| Formula | Space group | Case | Functional | Remark | Result |
|---|---|---|---|---|---|
| monoclinic AgCrF₅ | #12 | - | r²SCAN+U | - | density of states effective mass for electrons 4.5 m_0; effective density of states in the conduction band at room temperature 2.4e+20 per cm³; spacing of the two lowest conduction bands in the spin channel of the CBM 2.78 eV; hole effective mass m_h* 9.6 m_0; hole DOS mass m_dh 14 m_0; effective density of states in the valence band at room temperature 1.3e+21 per cm³ |
| orthorhombic CsSCN | #62 | - | HSE06 | from a calculation that gave no moduli | elastic modulus C11 17.7 GPa; elastic modulus C12 4.2 GPa; elastic modulus C13 11.0 GPa; elastic modulus C33 20.9 GPa; elastic modulus C44 0.4 GPa; elastic modulus C66 1.8 GPa |
| cubic RaO | #225 | - | r²SCAN shifted to the HSE06 gap | - | threshold energy for direct absorption of 10 per micrometer 4.68 eV; α_direct at λ = 589 nm 0.00 per μm; theoretical maximum power conversion efficiency of a 0.5 μm thick solar cell from direct absorption 1.0 % |
| monoclinic Tl₂HfBr₄Cl₂ | #12 | - | r²SCAN+rVV10 | - | average Bader volume of Tl 31.1 Å^3; average Bader volume of Hf 11.9 Å^3; average Bader volume of Br 34.0 Å^3; average Bader volume of Cl 29.2 Å^3 |
| ZnTe(110)/BAs(110) stack | - | - | r²SCAN+rVV10 with HSE06 band edges | - | valence band step from BAs to ZnTe -0.77 eV; conduction band step from BAs to ZnTe -0.49 eV |
| chalcopyrite CuBSe2 | I-42d | -4.5% biaxial strain in the (100) plane | HISS+SOC | - | lowest optical phonon frequency at Γ (imaginary shown as negative) 67.58 1/cm |
| tetragonal PrNiSb₂ | #129 | - | r2SCAN | - | average Bader charge of Pr 1.53 e; average Bader charge of Ni -0.33 e; average Bader charge of Sb -0.60 e |
| trigonal RbKAu₂Te₂ | #164 | - | r²SCAN+rVV10 | - | Re(ε) at 633 nm 6.2; absorptive part ε_2 of the complex permittivity for 633 nm light 3.5 |
| Cu4Hf3O8 | R-3m | - | r2SCAN | - | calculated minimum direct band gap 2.16 eV |
| rhombohedral V₄C₃O | #166 | - | PBEsol | - | enthalpy of formation -0.89 eV/atom |
| monoclinic AgAuZn₄ | #12 | - | r2SCAN | - | CIE L* 89; a* value 1; CIE 1976 b* coordinate 2; C* (CIELAB color) 2 |
| trigonal DyAl₃Cl₁₂ | #151 | - | r²SCAN and r²SCAN+rVV10 | signs depend on the cell's orientation | electronic term of the EO tensor element r41 0.00 pm/V; electronic term of the EO tensor element r22 0.10 pm/V |
| monoclinic Cu₃PSe₃S | #8 | - | r2SCAN | - | highest lattice vibrational frequency 424 1/cm; highest zone-center longitudinal optical phonon frequency 421 1/cm; phonon band center 178 1/cm; Debye temperature θ_D from the average phonon frequency 341 K; width of the widest forbidden frequency range between phonon bands 49 1/cm; phonon zero-point energy E_ZP 33.0 meV/atom |
| hexagonal LaZnSi (11-20) | #194 | film 6.3 angstroms in thickness | SevenNet-l3i5 (machine-learned potential) | - | surface energy γ 1.08 J/m^2 |
| orthorhombic NiCu₆Au₅ | #65 | - | r2SCAN | - | free-carrier plasma energy without interband screening 6.77 eV; lowest bare plasma energy over all polarisations 6.48 eV; plasmonic figure of merit −ε′/ε″ at 633 nm 1.0; solar absorptivity of the opaque material 27 %; luminous transmittance of a 10 nm thick film 34 %; hyperbolic window width 0.00 eV |
| LaMg2PtAu | I4mm | - | r2SCAN | - | resistivity × MFP, worst axis 12.9 ×10⁻¹⁶ Ω m² |
| rhombohedral Ca₂AtBr₃ | #166 | - | r²SCAN+rVV10 | - | cell volume per atom 35.6 A^3/atom |
| ScMg4 | I4/mmm | - | r2SCAN | - | cell volume per atom 22.9 A^3/atom |
| sarcopside-type Co₃(PO₄)₂ | #14 | - | r²SCAN+U | - | ratio of bulk to shear moduli (K/G) 2.14; v_l 6.34 km s⁻¹; speed of sound (transverse waves) 3.40 km s⁻¹; average elastic wave velocity v_m 3.80 km s⁻¹; Θ_D 506 K; minimum lattice contribution to the thermal conductivity 1.5 W/(m K) |
| trigonal SnGePb₄ | #156 | - | r2SCAN | - | bulk modulus B_0 35 GPa |
| ScAuAg | - | (100) slab, t ≈ 9 Å, outermost Ag atoms replaced with Zn | PBEsol | - | work function φ 3.65 eV |
| hexagonal Co(0001)/MgPSe₃(0001) interface | - | - | r²SCAN+rVV10 | - | closest atomic contact across the interface 2.27 Å; interface dipole 0.0208 eV |
| VNiSi | Imma | - | SCAN | - | electronic density of states near the Fermi level (within about 0.2 eV) 0.723 states/eV per atom |
| orthorhombic YbAu | #62 | - | r2SCAN | - | average Bader volume of Yb 17.3 Å^3; average Bader volume of Au 30.6 Å^3 |
| BiAlO₃ | - | (001) slab, ~10 Å thick, indexed on the ordered crystal's axes, outermost Bi replaced by Ga | HISS+SOC | - | calculated E_g (direct) 4.114 eV |
| tetragonal MgAl₂SiN₄ | #121 | - | r2SCAN | - | √⟨u_c²⟩ of Mg at 298 K 0.070 Å; rms displacement of Mg perpendicular to c at 298 K 0.062 Å; √⟨u_c²⟩ of Al at 298 K 0.058 Å; rms displacement of Al perpendicular to c at 298 K 0.055 Å; √⟨u_c²⟩ of Si at 298 K 0.052 Å; rms displacement of Si perpendicular to c at 298 K 0.051 Å |
| orthorhombic RuAl₆ (001) | #63 | terminated by a half-occupied layer of Al over RuAl₂ | r2SCAN | - | work function φ 4.43 eV |
| monoclinic CoPSe | #14 | - | r²SCAN with spin–orbit coupling | The undoped crystal's own electrons and holes change the coefficient by 10 μV/K or more up to 10¹⁹ per cm³ at 600 K and up to 10²⁰ at 900 K, and the second set's often at heavier doping and lower temperature too. Those values hang on the gap, and on giving electrons and holes the same relaxation time. r2SCAN usually makes a gap too narrow. HSE06 gives these bands a gap of 0.92 eV | undoped electrical conductivity over relaxation time along the best-conducting direction at room temperature 0.017 ×10¹⁸ per Ω m s; undoped electrical conductivity over relaxation time along the best-conducting direction at 600 K 0.70 ×10¹⁸ per Ω m s; undoped electrical conductivity over relaxation time along the best-conducting direction at 900 K 3.0 ×10¹⁸ per Ω m s; undoped electrical conductivity over relaxation time along the second principal axis at room temperature 0.013 ×10¹⁸ per Ω m s; undoped electrical conductivity over relaxation time along the second principal axis at 600 K 0.54 ×10¹⁸ per Ω m s; undoped electrical conductivity over relaxation time along the second principal axis at 900 K 2.4 ×10¹⁸ per Ω m s |
| trigonal Ga₃Al₂BAs₆ | #156 | Ge_{Al} (site 1 of 2), 1 out of 6 | r2SCAN | - | calculated largest energy gap near the Fermi level 0.348 eV; calculated highest occupied to lowest unoccupied eigenvalue gap 0.000 eV |
| tetragonal Hf₃ZnIn₂ | #123 | - | r2SCAN | - | Drude plasma frequency 3.92 eV; rms band velocity at the Fermi level 4.79 ×10⁵ m/s; bulk resistivity × electron mean free path 16.6 ×10⁻¹⁶ Ω m²; smallest intraband plasma frequency 1.98 eV; largest intraband plasma frequency 4.59 eV; product of resistivity and electron mean free path along the most favourable axis 12.2 ×10⁻¹⁶ Ω m² |
| Rh2IrAl3 | P4/mmm | - | r2SCAN | - | enthalpy of formation -1.13 eV/atom |
| rhombohedral EuNi₁₂B₆ | #166 | - | r2SCAN | metallic, and in good metals electrons carry most of the heat | ratio of bulk to shear moduli (K/G) 1.84; v_l 6.46 km s⁻¹; speed of sound (transverse waves) 3.63 km s⁻¹; average elastic wave velocity v_m 4.04 km s⁻¹; Θ_D 557 K; minimum lattice contribution to the thermal conductivity 1.6 W/(m K) |